Crystal & Symmetry & System & Method & Minimum direct G0W0 band gap (HSE06 starting point) [eV] & Minimum direct gap minus fundamental gap (G0W0 on HSE06) [eV] \\
\hline
Na$_{2}$Cd$_{12}$Se$_{2}$S$_{13}$ & P1, No. 1 & start: HSE06 & G0W0@HSE06 & 1.97 & 0.00 \\